DFT results

ZnGaAlTe4 (#82) was studied in r2SCAN shifted to the HSE06 gap + SOC, where its ordinary-ray index of refraction at a wavelength of 589 nm equals 3.23 and its index of refraction along c at a wavelength of 589 nm equals 3.21.
A neutral lanthanum monovacancy in MgLa3O (#221) (40-atom cell) was studied in rev-vdW-DF2, where its density of states N(E) averaged over approximately E_F ± 0.4 eV equals 0.846 states/eV per atom.
LiInI4 (lithium tetraiodoindate) (#14) was studied in r2SCAN+rVV10, where its E_f equals -0.86 eV atom⁻¹.
Within r2SCAN meta-GGA, Ti5FeSn2O (#8) is found to have an atomic volume of 15.7 Å^3/atom.
Y2SiS (#141) was studied in SevenNet-0 (machine-learned potential), where its E_f equals -1.43 eV atom⁻¹.
La2MgRuO6 (#148) (at 300 K) was studied in r2SCAN meta-GGA, where its lattice thermal conductivity κ_L equals 2.7 W m⁻¹ K⁻¹, its isotopically pure lattice thermal conductivity equals 2.7 W m⁻¹ K⁻¹, its lattice thermal conductivity of a polycrystal with 100 nm grains equals 2.3 W m⁻¹ K⁻¹, its lattice heat diffusivity equals 1.0 mm²/s, its isochoric volumetric heat capacity equals 2.72 MJ/(m³ K) and its heat-capacity-weighted anharmonic linewidth (% of frequency) equals 3.7.
A copper substitutional on magnesium in rock-salt magnesium oxide was studied in HSE06 hybrid DFT, where its zero-phonon line for hole capture in charge state -1 equals 3.80 eV, its Franck–Condon shift for hole capture at charge -1 equals 1.41 eV, its mean energy of the phonons coupled to hole capture by a centre of charge -1 equals 70 meV, its lower bound to the Huang-Rhys S factor for hole capture at a centre in charge state -1 equals 20.1, its classical NMP hole-capture barrier (initial charge state -1) equals 1.02 eV and its luminescence band maximum for radiative capture of a hole by the defect with charge -1 equals 2.39 eV.
Within RPA, w-indium nitride (on the r2SCAN structure) is found to have a B_0 of 141 GPa. As measured, InN (P63mc) has a bulk modulus of 139 GPa (wurtzite, X-ray).